[DFT (r2SCAN)] SrPd5Ge2 (Immm): plasma frequency = 4.1 eV, root-mean-square Fermi velocity = 0.54 ×10⁶ m/s, DOS at E_F summed over both spin channels = 0.40 per eV per atom, λ_e-ph = 0.39, transport e-ph coupling strength (λ_tr) = 0.34, median phonon energy weighted by α_tr²F(ω)/ω = 10 meV
[DFT (r2SCAN)] Ba4Nb3O10 (I4/mmm, #139): plasma frequency = 3.5 eV, root-mean-square Fermi velocity = 0.52 ×10⁶ m/s, logarithmic average phonon frequency ω_log = 33 meV, α²F(ω)/ω-weighted RMS phonon energy = 44 meV, product λ⟨ω²⟩ of electron-phonon coupling strength and mean-square phonon energy = 450 meV², phonon energy at 50% of the integrated e-ph coupling strength λ = 42 meV
[PBEsol with spin–orbit coupling] Y3NiPt2Zn3 (P-62m, #189): plasma frequency = 3.5 eV, root-mean-square Fermi velocity = 0.34 ×10⁶ m/s, DOS at E_F summed over both spin channels = 0.79 per eV per atom, λ_e-ph = 0.55, transport e-ph coupling strength (λ_tr) = 0.56, median phonon energy weighted by α_tr²F(ω)/ω = 13 meV
[DFT (r2SCAN)] Mg2Rh (I4/mmm, #139): ħω_p,a = 5.1 eV, ħω_p,c = 6.4 eV
[DFT (r2SCAN)] titanium tin carbide MAX phase (P63/mmc, #194): plasma frequency = 4.6 eV, root-mean-square Fermi velocity = 0.54 ×10⁶ m/s, DOS at E_F summed over both spin channels = 0.41 per eV per atom, λ_e-ph = 0.27, transport e-ph coupling strength (λ_tr) = 0.30, median phonon energy weighted by α_tr²F(ω)/ω = 29 meV
[DFT (r2SCAN)] Sc4Ni3Rh (Pmmm): ħω_p,a = 5.2 eV, ω_p (E ∥ b) = 6.1 eV, ħω_p,c = 5.9 eV
[DFT (r2SCAN)] Mg2Rh4GaSn (P4/mmm, #123): ħω_p,a = 4.5 eV, ħω_p,c = 4.5 eV
[DFT (r2SCAN)] TaRh2Zn (I4/mmm, #139): ħω_p,a = 2.5 eV, ħω_p,c = 7.9 eV
[DFT (r2SCAN)] Ba2IrCu (R3m, #160): ħω_p,a = 1.8 eV, ħω_p,c = 2.6 eV
[DFT (r2SCAN)] D022 titanium trialuminide (I4/mmm, #139): plasma frequency = 4.4 eV, root-mean-square Fermi velocity = 0.54 ×10⁶ m/s, logarithmic average phonon frequency ω_log = 31 meV, α²F(ω)/ω-weighted RMS phonon energy = 34 meV, product λ⟨ω²⟩ of electron-phonon coupling strength and mean-square phonon energy = 190 meV², phonon energy at 50% of the integrated e-ph coupling strength λ = 33 meV
[DFT (r2SCAN)] BaNb7O9 (P4/mmm, #123): plasma frequency = 3.0 eV, root-mean-square Fermi velocity = 0.46 ×10⁶ m/s, logarithmic average phonon frequency ω_log = 28 meV, α²F(ω)/ω-weighted RMS phonon energy = 34 meV, product λ⟨ω²⟩ of electron-phonon coupling strength and mean-square phonon energy = 350 meV², phonon energy at 50% of the integrated e-ph coupling strength λ = 26 meV
[DFT (r2SCAN)] MgAlSi (Pnma, #62): ħω_p,a = 3.3 eV, ω_p (E ∥ b) = 7.0 eV, ħω_p,c = 6.2 eV
[DFT-PBEsol] FeNi3 (C2/m, #12): spin-resolved plasma frequency (majority channel) = 5.0 eV, N(E_F) for majority spin = 0.17 per eV per atom, majority-spin electron–phonon coupling constant λ = 0.063, λ_tr (majority spin) = 0.06, minority-spin plasma energy = 3.2 eV, N(E_F) for minority spin = 1.10 per eV per atom
[PBEsol with spin–orbit coupling] TaMo3 (Immm, #71): plasma frequency = 7.2 eV, root-mean-square Fermi velocity = 0.83 ×10⁶ m/s, DOS at E_F summed over both spin channels = 0.45 per eV per atom, λ_e-ph = 0.25, transport e-ph coupling strength (λ_tr) = 0.23, median phonon energy weighted by α_tr²F(ω)/ω = 25 meV
[DFT (r2SCAN)] CaBi (P63/mmc, #194): plasma frequency = 4.7 eV, root-mean-square Fermi velocity = 1.07 ×10⁶ m/s, logarithmic average phonon frequency ω_log = 8.2 meV, α²F(ω)/ω-weighted RMS phonon energy = 12 meV, product λ⟨ω²⟩ of electron-phonon coupling strength and mean-square phonon energy = 56 meV², phonon energy at 50% of the integrated e-ph coupling strength λ = 7.2 meV
[DFT (r2SCAN)] Y2NiRu3 (R-3m): plasma frequency = 3.4 eV, root-mean-square Fermi velocity = 0.42 ×10⁶ m/s, logarithmic average phonon frequency ω_log = 15 meV, α²F(ω)/ω-weighted RMS phonon energy = 16 meV, product λ⟨ω²⟩ of electron-phonon coupling strength and mean-square phonon energy = 130 meV², phonon energy at 50% of the integrated e-ph coupling strength λ = 15 meV
[PBEsol with spin–orbit coupling] WAl5 (P6322, #182): plasma frequency = 3.9 eV, root-mean-square Fermi velocity = 0.73 ×10⁶ m/s, logarithmic average phonon frequency ω_log = 25 meV, α²F(ω)/ω-weighted RMS phonon energy = 30 meV, product λ⟨ω²⟩ of electron-phonon coupling strength and mean-square phonon energy = 150 meV², phonon energy at 50% of the integrated e-ph coupling strength λ = 26 meV
[PBEsol with spin–orbit coupling] HfZrAl4 (F-43m): plasma frequency = 1.5 eV, root-mean-square Fermi velocity = 0.27 ×10⁶ m/s, DOS at E_F summed over both spin channels = 0.22 per eV per atom, λ_e-ph = 0.08, transport e-ph coupling strength (λ_tr) = 0.10, median phonon energy weighted by α_tr²F(ω)/ω = 19 meV
[PBEsol with spin–orbit coupling] hafnium (P63/mmc, #194): plasma frequency = 4.7 eV, root-mean-square Fermi velocity = 0.37 ×10⁶ m/s, DOS at E_F summed over both spin channels = 1.30 per eV per atom, λ_e-ph = 0.91, transport e-ph coupling strength (λ_tr) = 0.93, median phonon energy weighted by α_tr²F(ω)/ω = 11 meV [experimental value: Hf (hcp, P63/mmc): electron–phonon coupling constant 0.41 (by McMillan's formula, from Tc and Debye temperature with mu* = 0.17)]
[DFT (r2SCAN)] CoGaAl (Pnma): ħω_p,a = 3.1 eV, ω_p (E ∥ b) = 4.7 eV, ħω_p,c = 2.9 eV
[DFT (r2SCAN)] Hf3N (P6322, #182): plasma frequency = 2.1 eV, root-mean-square Fermi velocity = 0.36 ×10⁶ m/s, DOS at E_F summed over both spin channels = 0.22 per eV per atom, λ_e-ph = 0.23, transport e-ph coupling strength (λ_tr) = 0.28, median phonon energy weighted by α_tr²F(ω)/ω = 12 meV
[DFT (r2SCAN)] Ca5Cu2Ga (I4/mcm): plasma frequency = 2.4 eV, root-mean-square Fermi velocity = 0.32 ×10⁶ m/s, logarithmic average phonon frequency ω_log = 10 meV, α²F(ω)/ω-weighted RMS phonon energy = 13 meV, product λ⟨ω²⟩ of electron-phonon coupling strength and mean-square phonon energy = 51 meV², phonon energy at 50% of the integrated e-ph coupling strength λ = 11 meV
[DFT (r2SCAN)] Ti3GeO (Cmcm, #63): ħω_p,a = 3.1 eV, ω_p (E ∥ b) = 2.2 eV, ħω_p,c = 3.3 eV
[PBEsol with spin–orbit coupling] La2IrIn8 (P4/mmm): plasma frequency = 4.3 eV, root-mean-square Fermi velocity = 0.64 ×10⁶ m/s, DOS at E_F summed over both spin channels = 0.42 per eV per atom, λ_e-ph = 0.37, transport e-ph coupling strength (λ_tr) = 0.37, median phonon energy weighted by α_tr²F(ω)/ω = 10 meV